Computed values

crystal & symmetry & functional & electronic contribution to the dielectric constant & ε_ion & optical index n & refractive index anisotropy (Δn) & reflectance in the transparent region below the gap & electronic polarizability volume [Å³ per formula unit] \\
\hline
CsHIF7 & #2 & r²SCAN & 2.22 & 3.97 & 1.49 & 0.027 & 0.039 & 11.4 \\